Simulation summary

NaZr2TiSe6 (P-31m) by r²SCAN -> largest atomic moment 0.67 μB, magnetisation 0.00 T, lead of parallel spins over the best other order -9 meV per magnetic atom
BaAsSe3 (P21/c), F on Se's site, site 4e at 0.13 0.19 0.95 by r2SCAN+rVV10 with HSE06 band edges (remark: further charges may be stable) -> transition level above valence band (+1/-1) 0.94 eV, transition level below conduction band (+1/-1) 1.48 eV
pyrochlore Lu2Hf2O7 by HSE06 -> computed band gap 4.20 eV
BaIrP (P213), (100) surface, ending in P over Ba by r²SCAN -> work function 2.85 eV
C10H12I8N2Te (C2/c) by r2SCAN+rVV10 shifted to the HSE06 gap -> refractive index at long wavelengths 2.81, electronic permittivity 7.89, refractive index at 589 nm 2.50, birefringence at long wavelengths 0.942, birefringence at 589 nm 0.594, onset of direct absorption at 1 per μm 1.54 eV
GdV0.5Ga0.5O3 (Pnma), chemically disordered alloy by HSE06 -> computed band gap 2.72 eV
V5WRu6 (P2/m) by r²SCAN -> resistivity times mean free path along worst axis 20.2 ×10⁻¹⁶ Ω m²
paracostibite CoSbS, temperature: 900, carriers: electrons, doping: 19 by r²SCAN -> longitudinal modulus, as AMSET was given it 243 GPa